{"compound": "GaAl₃As₃Sb", "space_group": "P3m1", "system": "(0001) biaxial strain, ε = +2.4%", "method": "HSE06", "lowest zone-center optical phonon frequency (negative if imaginary) [1/cm]": 48.20}
{"compound": "interface between PtAl₂ and AlAs(001)", "method": "r2SCAN", "interface energy E_int [J m⁻²]": 1.12}
{"compound": "CaLa₂YSb₄", "space_group": "P2/m", "method": "r2SCAN+rVV10", "Drude plasma energy ħΩ_p [eV]": 2.54, "Fermi velocity v_F (rms) [×10⁵ m/s]": 4.08, "interconnect figure of merit ρλ [×10⁻¹⁶ Ω m²]": 33.7, "minimum plasma energy ħω_p [eV]": 2.40, "largest intraband plasma frequency [eV]": 2.65, "product of bulk resistivity and mean free path (ρ_0λ) along the optimal axis [×10⁻¹⁶ Ω m²]": 30.9}
{"compound": "LaPd₂GeSi", "space_group": "I4mm", "method": "r2SCAN", "PDOS(E_F) of lanthanum 5d orbitals per eV per atom of La": 0.70, "PDOS(E_F) of lanthanum 4f orbitals per eV per atom of La": 0.075, "PDOS(E_F) of palladium 4d orbitals per eV per atom of Pd": 0.35, "PDOS(E_F) of germanium 4s orbitals per eV per atom of Ge": 0.049, "PDOS(E_F) of germanium 4p orbitals per eV per atom of Ge": 0.41, "PDOS(E_F) of silicon 3p orbitals per eV per atom of Si": 0.36}
{"compound": "scheelite LuNbO4", "space_group": "I41/a", "system": "O vacancy", "method": "r2SCAN with HSE06 band edges", "remark": "further charges may be stable", "zero-phonon line for hole capture in charge state +1 [eV]": 3.31, "Franck-Condon shift d_FC for capture of a hole by a center of charge +1 [eV]": 1.16, "avg. phonon energy (h⁺ capture at q = +1) [meV]": 49, "lower limit of the Huang-Rhys parameter for hole capture at q = +1": 23.5, "classical energy barrier for hole capture by multiphonon emission at charge +1 [eV]": 1.00, "luminescence peak if a centre of charge +1 captures a hole radiatively [eV]": 2.16}
{"compound": "La₂Te₂S", "space_group": "Cmc2₁", "system": "at a temperature of 300 K", "method": "r2SCAN+rVV10", "50% thermal conductivity accumulation frequency at 100 nm grain size [1/cm]": 49, "90% thermal conductivity accumulation frequency at 100 nm grain size [1/cm]": 103}
{"compound": "Sr₃Mg₂Li₂As₄", "space_group": "P-3m1", "method": "PBEsol", "E_f [eV per atom]": -1.00}
{"compound": "MnPtAl", "space_group": "P6₃/mmc", "method": "r2SCAN", "width of the hyperbolic region [eV]": 0.00, "average interband ε₂ between 800 and 2500 nm": 22}
{"compound": "Ca₃Mg₇Cu₄", "space_group": "C2/m", "method": "r2SCAN", "width of the hyperbolic region [eV]": 0.00, "average interband ε₂ between 800 and 2500 nm": 49}
{"compound": "LaPdAl₆", "space_group": "P4/mmm", "method": "r2SCAN", "theoretical bandgap energy [eV]": 0.00}
{"compound": "Li₅CuO₂S", "space_group": "P4/mmm", "method": "r2SCAN", "d_NN(Cu–O) [angstrom]": 1.80, "d_NN(Li–O) [angstrom]": 1.93, "d_NN(Li–S) [angstrom]": 2.55}
{"compound": "RaAg₂SnS₄", "space_group": "I222", "method": "r2SCAN+rVV10", "electron m* (∥ a) [m_e]": 0.24, "electron effective mass along [010] [m_e]": 0.32, "electron effective mass m_e* along the c direction [m_e]": 0.44}